Calculated properties

At the r²SCAN level, Bi2MgPtO6 (space group #14) shows an isochoric heat capacity (50 K) of 40 J/(mol K), an isochoric heat capacity (100 K) of 89 J/(mol K), an isochoric heat capacity (200 K) of 163 J/(mol K), an isochoric heat capacity (298 K) of 200 J/(mol K), an isochoric heat capacity (600 K) of 235 J/(mol K) and an isochoric heat capacity (1000 K) of 244 J/(mol K). According to r²SCAN, Er2CoSi2 (space group #12) has an energy above hull of 3 meV/atom, a states at Fermi level of 0.40 per eV per atom, an unenhanced Sommerfeld coefficient of 4.65 mJ/(mol K²), a density of 8.20 g/cm³ and a net moment without 4f moments of 0.38 μB per formula unit. At the r²SCAN level, RhF4 (space group #43) shows a vibrational entropy (50 K) of 9.5 J/(mol K), a vibrational entropy (100 K) of 31.5 J/(mol K), a vibrational entropy (200 K) of 76.0 J/(mol K), a vibrational entropy (298 K) of 112.5 J/(mol K), a vibrational entropy (600 K) of 189.0 J/(mol K) and a vibrational entropy (1000 K) of 250.5 J/(mol K). According to r²SCAN, MoRh4Pt3 (space group #139) has an energy above hull of 28 meV/atom, a cohesive energy of 5.74 eV/atom, a states at Fermi level of 0.89 per eV per atom, an unenhanced Sommerfeld coefficient of 16.80 mJ/(mol K²), a density of 15.66 g/cm³ and a formation energy with spin-orbit coupling of -0.188 eV/atom. At the PBEsol+DMFT level, ZrNbAlGa3 (space group #160) shows an electronic heat capacity coefficient γ of 4.362 mJ/(mol K²). According to r2SCAN+rVV10, harmonic, at constant volume, Mg2S2Cl3 (space group #2) has a harmonic heat capacity at 298 K by r2SCAN of 157.5 J/(mol K). According to r2SCAN+DMFT at 600 K with a fixed double counting, Ti4TaB6 (space group Amm2) (double counting: fixed, bands: r2scan, kelvin: 600) has a magnetic ions' share of the states at the poorer edge of the gap by DMFT, taken as 0 if there is no gap or a wide band sets it of 0.00 % and an electronic heat capacity coefficient by DMFT of 9.3 mJ/(mol K²). According to PBEsol+DMFT, Rh4Ni (space group #166) has an electronic heat capacity coefficient γ of 24.530 mJ/(mol K²). According to PBEsol+DMFT, TiTa5NiPt (space group #25) has an electronic heat capacity coefficient γ of 9.280 mJ/(mol K²). At the r²SCAN level, LaAu5In (space group P4/nmm) shows an energy above hull of 0.0 meV/atom, a cohesive energy of 3.92 eV/atom, a states at Fermi level of 0.44 per eV per atom, an unenhanced Sommerfeld coefficient of 7.21 mJ/(mol K²), a density of 14.3 g/cm³ and a formation energy with spin-orbit coupling of -0.581 eV/atom. At the r2SCAN+U level, V2(PO4)3 (space group P-1) shows an isochoric heat capacity (50 K) of 34 J/(mol K), an isochoric heat capacity (100 K) of 97 J/(mol K), an isochoric heat capacity (200 K) of 204 J/(mol K), an isochoric heat capacity (298 K) of 270 J/(mol K), an isochoric heat capacity (600 K) of 364 J/(mol K) and an isochoric heat capacity (1000 K) of 400 J/(mol K). According to r²SCAN, La8RuPd2 (space group #12) has an energy above hull of 51 meV/atom, a cohesive energy of 4.56 eV/atom, a states at Fermi level of 0.96 per eV per atom, an unenhanced Sommerfeld coefficient of 24.9 mJ/(mol K²) and a density of 6.60 g/cm³.